Calculated properties

At the r2SCAN+rVV10 level, melt-quenched amorphous 29.9In₂O₃–27.6Ga₂O₃–42.5SnO₂ (mol%) (remark: a learned potential made the glass) shows a Cahill-Pohl minimum thermal conductivity at 300 K of 0.94 W/(m K), a Cahill-Pohl minimum thermal conductivity at high temperature of 1.1 W/(m K), a longitudinal speed of sound of 5.14 km/s and a transverse speed of sound of 2.58 km/s.

According to r2SCAN+rVV10, melt-quenched amorphous Sb₁₇Ge₁₅Te₄₇S₂₁ (remark: a learned potential made the glass; its conductivities tend to be high) has a Cahill-Pohl minimum thermal conductivity at 300 K of 0.25 W/(m K), a Cahill-Pohl minimum thermal conductivity at high temperature of 0.25 W/(m K), a longitudinal speed of sound of 2.22 km/s and a transverse speed of sound of 1.21 km/s.

According to r2SCAN+rVV10, amorphous As50Sn15Te35 (remark: a learned potential made the glass; its conductivities tend to be high) has a Cahill-Pohl minimum thermal conductivity at 300 K of 0.29 W/(m K), a Cahill-Pohl minimum thermal conductivity at high temperature of 0.29 W/(m K), a longitudinal speed of sound of 2.42 km/s and a transverse speed of sound of 1.30 km/s.

At the r2SCAN+rVV10 level, melt-quenched amorphous Ge₄₃Te₅₇ (remark: a learned potential made the glass; its conductivities tend to be high) shows a Cahill-Pohl minimum thermal conductivity at 300 K of 0.29 W/(m K), a Cahill-Pohl minimum thermal conductivity at high temperature of 0.29 W/(m K), a longitudinal speed of sound of 2.49 km/s and a transverse speed of sound of 1.38 km/s.

At the r2SCAN+rVV10 level, melt-quenched amorphous 48.5HfO₂–21.2Ta₂O₅–30.3BaO (mol%) (remark: a learned potential made the glass) shows a Cahill-Pohl minimum thermal conductivity at 300 K of 0.70 W/(m K), a Cahill-Pohl minimum thermal conductivity at high temperature of 0.75 W/(m K), a longitudinal speed of sound of 3.97 km/s and a transverse speed of sound of 2.07 km/s.